Er$_{3}$Pt$_{2}$Ga$_{9}$ (Immm) | r2SCAN (remark: 4f levels left out) | hull distance: 21 meV/atom | DOS at the Fermi level: 0.27 per eV per atom | band value of the electronic specific heat coefficient: 8.8 mJ/(mol K²) | mass density: 10.05 g/cm³ | formation energy per atom including spin-orbit coupling: -0.738 eV atom⁻¹
K$_{3}$BP$_{2}$ (C2/c) | r2SCAN+rVV10 | molar heat capacity at constant volume at 50 K: 57.0 J/(mol K) | molar heat capacity at constant volume at 100 K: 96.6 J/(mol K) | molar heat capacity at constant volume at 200 K: 122.4 J/(mol K) | molar heat capacity at constant volume at 298 K: 132.0 J/(mol K) | molar heat capacity at constant volume at 600 K: 142.8 J/(mol K) | molar heat capacity at constant volume at 1000 K: 147.0 J/(mol K)
Ba6AsS2Br3 (C2/m) | r2SCAN+rVV10 | hull distance: 0.0 meV/atom | cohesive energy E$_{c}$: 4.36 eV atom⁻¹ | DOS at the Fermi level: 0.36 per eV per atom | band value of the electronic specific heat coefficient: 10.1 mJ/(mol K²) | mass density: 4.77 g/cm³
SrPd$_{2}$Sn$_{3}$ (C2/m) | r2SCAN | hull distance: 57 meV/atom | cohesive energy E$_{c}$: 3.89 eV atom⁻¹ | DOS at the Fermi level: 0.33 per eV per atom | band value of the electronic specific heat coefficient: 4.68 mJ/(mol K²) | mass density: 7.72 g/cm³ | formation energy per atom including spin-orbit coupling: -0.590 eV atom⁻¹
Co$_{2}$Zn$_{2}$SnGe (Amm2) | PBEsol+DMFT | γ: 11.886 mJ/(mol K²)
Cd$_{2}$MgSeTe$_{2}$ (Imm2) | PET-OMAD-S (machine-learned potential) | min. optical phonon freq. at Γ (imag. as negative): 34.24 cm⁻¹ | linear CTE α$_{avg}$ (300 K): 3.071 ×10⁻⁶ K⁻¹ | overall Grueneisen parameter (T = 300 K): 0.303 | heat capacity C$_{p}$ at room temperature: 144.00 J/(mol K) | entropy at 298.15 K: 262.68 J/(mol K)
Cs2NaYSb2 (Ibam) | r2SCAN+rVV10 | lattice vibrational entropy at 50 K: 68.4 J/(mol K) | lattice vibrational entropy at 100 K: 144.0 J/(mol K) | lattice vibrational entropy at 200 K: 238.2 J/(mol K) | lattice vibrational entropy at 298 K: 295.8 J/(mol K) | lattice vibrational entropy at 600 K: 399.0 J/(mol K) | lattice vibrational entropy at 1000 K: 475.2 J/(mol K)
Hg2TeS (P-4m2) | r2SCAN+rVV10 | hull distance: 53 meV/atom | cohesive energy E$_{c}$: 1.91 eV atom⁻¹ | DOS at the Fermi level: 0.008 per eV per atom | band value of the electronic specific heat coefficient: 0.072 mJ/(mol K²) | mass density: 7.76 g/cm³ | formation energy per atom including spin-orbit coupling: -0.162 eV atom⁻¹
ErTiGe, (001) film, about 8 Å thick, with La for the outermost Er | PBEsol+DMFT | γ: 9.045 mJ/(mol K²)
NaEr$_{4}$Ge$_{4}$ (Pnma) | r2SCAN, harmonic, at constant volume | harmonic heat capacity at 298 K by r2SCAN: 216.0 J/(mol K)
FePdGa$_{2}$ (P4/mmm) | r2SCAN | hull distance: 98 meV/atom | cohesive energy E$_{c}$: 3.90 eV atom⁻¹ | DOS at the Fermi level: 0.31 per eV per atom | band value of the electronic specific heat coefficient: 2.96 mJ/(mol K²) | mass density: 9.33 g/cm³
CaLaBiFeO6 (Pc) | r2SCAN+U | molar heat capacity at constant volume at 50 K: 39 J/(mol K) | molar heat capacity at constant volume at 100 K: 102 J/(mol K) | molar heat capacity at constant volume at 200 K: 181 J/(mol K) | molar heat capacity at constant volume at 298 K: 213 J/(mol K) | molar heat capacity at constant volume at 600 K: 239 J/(mol K) | molar heat capacity at constant volume at 1000 K: 246 J/(mol K)
FePd2Te2 (Ibam) | r2SCAN | hull distance: 75 meV/atom | cohesive energy E$_{c}$: 3.71 eV atom⁻¹ | DOS at the Fermi level: 0.43 per eV per atom | band value of the electronic specific heat coefficient: 5.00 mJ/(mol K²) | mass density: 7.90 g/cm³ | formation energy per atom including spin-orbit coupling: -0.218 eV atom⁻¹
Na$_{2}$RuO$_{3}$ (C2/c) | r2SCAN | lattice vibrational entropy at 50 K: 4.2 J/(mol K) | lattice vibrational entropy at 100 K: 22.2 J/(mol K) | lattice vibrational entropy at 200 K: 69.6 J/(mol K) | lattice vibrational entropy at 298 K: 112.2 J/(mol K) | lattice vibrational entropy at 600 K: 204.6 J/(mol K) | lattice vibrational entropy at 1000 K: 277.8 J/(mol K)
Ca$_{2}$Cu$_{2}$Ge (C2/c) | r2SCAN | hull distance: 78 meV/atom | cohesive energy E$_{c}$: 3.53 eV atom⁻¹ | DOS at the Fermi level: 0.24 per eV per atom | band value of the electronic specific heat coefficient: 2.80 mJ/(mol K²) | mass density: 4.68 g/cm³
Ni$_{8}$Pt$_{6}$Zn (P-1) | r2SCAN | hull distance: 43 meV/atom | cohesive energy E$_{c}$: 4.99 eV atom⁻¹ | DOS at the Fermi level: 0.89 per eV per atom | band value of the electronic specific heat coefficient: 31.3 mJ/(mol K²) | mass density: 14.74 g/cm³ | formation energy per atom including spin-orbit coupling: -0.132 eV atom⁻¹
Ni6Zn5Ga (P2/m) | r2SCAN | hull distance: 0.0 meV/atom | cohesive energy E$_{c}$: 3.46 eV atom⁻¹ | DOS at the Fermi level: 0.29 per eV per atom | band value of the electronic specific heat coefficient: 8.2 mJ/(mol K²) | mass density: 8.92 g/cm³
La5CoGa2 (Pbam) | r2SCAN | hull distance: 25 meV/atom | cohesive energy E$_{c}$: 4.13 eV atom⁻¹ | DOS at the Fermi level: 0.81 per eV per atom | band value of the electronic specific heat coefficient: 15.20 mJ/(mol K²) | mass density: 6.40 g/cm³
TiW$_{3}$C$_{2}$N$_{2}$ (P3m1) | PBEsol+DMFT | γ: 9.720 mJ/(mol K²)
La$_{2}$Rh$_{4}$Ge$_{3}$As (P-4m2) | r2SCAN | hull distance: 63 meV/atom | cohesive energy E$_{c}$: 5.39 eV atom⁻¹ | DOS at the Fermi level: 0.47 per eV per atom | band value of the electronic specific heat coefficient: 11.1 mJ/(mol K²) | mass density: 8.75 g/cm³
Ti$_{6}$CuP$_{2}$ (P-62m) | r2SCAN | hull distance: 66 meV/atom | cohesive energy E$_{c}$: 5.08 eV atom⁻¹ | DOS at the Fermi level: 0.70 per eV per atom | band value of the electronic specific heat coefficient: 14.94 mJ/(mol K²) | mass density: 5.09 g/cm³
La5Pd2Ge5 (C2/m) | r2SCAN | hull distance: 83 meV/atom | cohesive energy E$_{c}$: 4.85 eV atom⁻¹ | DOS at the Fermi level: 0.51 per eV per atom | band value of the electronic specific heat coefficient: 14.5 mJ/(mol K²) | mass density: 6.93 g/cm³
Ta$_{4}$Nb$_{3}$ (P6/mmm) | PBEsol+DMFT | γ: 18.172 mJ/(mol K²)
CoNi$_{2}$Be$_{3}$ (Cmmm) | r2SCAN | hull distance: 0.0 meV/atom | cohesive energy E$_{c}$: 4.64 eV atom⁻¹ | DOS at the Fermi level: 0.22 per eV per atom | band value of the electronic specific heat coefficient: 3.18 mJ/(mol K²) | mass density: 6.56 g/cm³
Ti$_{2}$TaCu (P4/mmm) | r2SCAN | hull distance: 76 meV/atom | cohesive energy E$_{c}$: 5.32 eV atom⁻¹ | DOS at the Fermi level: 1.05 per eV per atom | band value of the electronic specific heat coefficient: 9.92 mJ/(mol K²) | mass density: 8.81 g/cm³ | formation energy per atom including spin-orbit coupling: -0.017 eV atom⁻¹
YCu2InO4 (P-3m1) | r2SCAN | lattice vibrational entropy at 50 K: 20.8 J/(mol K) | lattice vibrational entropy at 100 K: 60.8 J/(mol K) | lattice vibrational entropy at 200 K: 135.2 J/(mol K) | lattice vibrational entropy at 298 K: 194.4 J/(mol K) | lattice vibrational entropy at 600 K: 317.6 J/(mol K) | lattice vibrational entropy at 1000 K: 416.0 J/(mol K)
ZrNi4Si2 (P42/mnm) | r2SCAN | hull distance: 45 meV/atom | cohesive energy E$_{c}$: 5.47 eV atom⁻¹ | DOS at the Fermi level: 0.70 per eV per atom | band value of the electronic specific heat coefficient: 11.55 mJ/(mol K²) | mass density: 7.27 g/cm³
LaY5Mg4 (P4/mmm) | r2SCAN | hull distance: 18 meV/atom | cohesive energy E$_{c}$: 3.21 eV atom⁻¹ | DOS at the Fermi level: 1.13 per eV per atom | band value of the electronic specific heat coefficient: 26.6 mJ/(mol K²) | mass density: 3.85 g/cm³
Cr3Se3S (Cm) | r2SCAN | hull distance: 3 meV/atom | cohesive energy E$_{c}$: 3.87 eV atom⁻¹ | DOS at the Fermi level: 0.26 per eV per atom | band value of the electronic specific heat coefficient: 4.20 mJ/(mol K²) | mass density: 5.19 g/cm³
PdGe4 (Ccce) | PBEsol+DMFT | γ: 3.220 mJ/(mol K²)
glassy (La$_{2}$O$_{3}$)$_{0.242}$(HfO$_{2}$)$_{0.41}$(ZrO$_{2}$)$_{0.348}$ | r2SCAN+rVV10 (remark: a learned potential made the glass) | vibrational entropy (300 K): 2.66 k_B per atom | zero point energy E$_{ZP}$: 60.7 meV/atom
amorphous Al71B29 oxide | r2SCAN+rVV10 (remark: a learned potential made the glass) | vibrational entropy (300 K): 1.48 k_B per atom | zero point energy E$_{ZP}$: 103 meV/atom